r2SCAN+rVV10 predicts that InBNAs (Amm2, orthorhombic) has a unit-cell volume of 155.0 Å³ and a number of formula units Z of 2.
r2SCAN+SOC gives ZrPt₆Si₄ (P6̄m2, hexagonal) a conventional cell volume of 167.7 Å³ and a number of atoms in the cell of 11.